{"compound": "TlGaSSe", "space_group": "C2/m", "method": "r2SCAN+rVV10", "shortest Se–neighbor distance in the first coordination shell [Å]": 2.657, "longest Se bond length in the first coordination shell [Å]": 2.862}
{"compound": "RuCuSn₄", "space_group": "Fmmm", "system": "Pb_{Sn} center, 1-in-16 replacement", "method": "r2SCAN+rVV10", "density of states within about 0.4 eV of the Fermi energy [states/eV per atom]": 0.369}